formula & symmetry & functional & result \\
\hline
ScFe3Si2 & P6/mmm & r2SCAN & unit cell volume (Z = 1) 80.58 Å³ \\
Hg₂ZnTe₃ & Cc, No. 9 & PET-OMAD-S (machine-learned potential) & conventional cell volume 773.1 Å³; number of atoms in the cell 24 \\
VCl2 & Pbcn & r2SCAN & unit cell volume (Z = 4) 247.7 Å³ \\
Nd2RhGe3 & Pmm2 & r²SCAN+rVV10 & unit-cell volume 130.1 Å³; number of atoms in the cell 6 \\